Q: What does r2SCAN+rVV10 give for monoclinic ZrAt2 in P21/m?
A: The energy above the convex hull is 0.0 meV/atom, the ρ is 8.14 g/cm³ and the formation energy E_f calculated with spin–orbit coupling (SOC) is -0.622 eV atom⁻¹.

Task: estimate the r2SCAN result for orthorhombic ZrZnGe in Pnma.
Answer: mean Zr Bader volume 15.6 Å3, mean Zn Bader volume 14.9 Å3 and mean Ge Bader volume 20.7 Å3

Q: What does r2SCAN+U give for monoclinic CaY3Mn4O12 in Pm?
A: The main component V_zz of the EFG tensor at Ca is -2.36 ×10²¹ V/m², the Ca-site field-gradient asymmetry parameter is 0.11, the unsigned quadrupole coupling constant (QCC) of Ca is 2.33 MHz and the highest-frequency Ca NQR line is 0.498 MHz.

Q: What does PBEsol give for trigonal Al6P5As in P3m1 (at 1.5 GPa) (remark: without LO-TO splitting)?
A: The highest Γ-point phonon frequency is 481 cm⁻¹.